Computed values

| formula | symmetry | theory | result |
|---|---|---|---|
| ScOsGe | No. 189 | r²SCAN | hull distance 0.0 meV atom⁻¹; atomization energy per atom 6.04 eV per atom; density of states at the Fermi level 0.23 per eV per atom; band-structure Sommerfeld coefficient γ_band 1.62 mJ/(mol K²); ρ 10.62 g/cm³; E_form (SOC) -0.683 eV per atom |
| Sr2RhAuC | No. 123 | r²SCAN | hull distance 96 meV atom⁻¹; atomization energy per atom 4.40 eV per atom; density of states at the Fermi level 0.31 per eV per atom; band-structure Sommerfeld coefficient γ_band 3.65 mJ/(mol K²); ρ 7.02 g/cm³; E_form (SOC) -0.374 eV per atom |
| CuAg7Zn4 | No. 2 | r²SCAN | hull distance 42 meV atom⁻¹; atomization energy per atom 2.50 eV per atom; density of states at the Fermi level 0.25 per eV per atom; band-structure Sommerfeld coefficient γ_band 7.1 mJ/(mol K²); ρ 9.53 g/cm³ |
| Ca4Pt2Ag | R-3m | r²SCAN | hull distance 21 meV atom⁻¹; atomization energy per atom 3.94 eV per atom; density of states at the Fermi level 0.37 per eV per atom; band-structure Sommerfeld coefficient γ_band 6.16 mJ/(mol K²); ρ 6.31 g/cm³; E_form (SOC) -0.687 eV per atom |